First-principles data

r2SCAN-L gives Ge1 S1 Se1 in Pc (1 + 1 superlattice) a hole mass (harmonic mean over directions) of 0.632 m_e. r2SCAN and r2SCAN+rVV10 predicts that Bi1 Sb1 Sr2 Zn1 in Cmc21 has an electronic permittivity of 11.8, an ionic permittivity of 6.57, a refractive index of 3.43, a birefringence of 0.109, a reflectance below the gap of 0.301 and an electronic polarisability of 30.2 Å³ per formula unit. r2SCAN+rVV10 gives C4HN5 in P21/c an electrons per atom (filled shells, C 2p) of 2.6, a band centre from the valence band top (filled shells, C 2p) of -4.86 eV, an electrons per atom (filled shells, H 1s) of 0.5, a band centre from the valence band top (filled shells, H 1s) of -8.07 eV, an electrons per atom (filled shells, N 2p) of 3.3 and a band centre from the valence band top (filled shells, N 2p) of -3.12 eV. r²SCAN predicts that SrIn2Sn2 in I4/mmm has a formation energy of -0.29 eV/atom.